Within HSE06, Ba2CuInO3S (P4/nmm, tetragonal) is found to have a unit-cell volume (Z = 2) of 284.4 Å³ and a volume per atom of 17.78 Å³. Within r2SCAN, SnPbS2 (P4/mmm) is found to have a unit-cell volume (4 atoms) of 102.6 Å³. Within r2SCAN, CsRb4 (C2/m, monoclinic) is found to have a unit-cell volume of 996.8 Å³ and a number of formula units Z of 2. zircon-type ZrSiO4 was studied in PBE, where its unit-cell volume equals 268.7 Å³ and its number of atoms in the cell equals 24.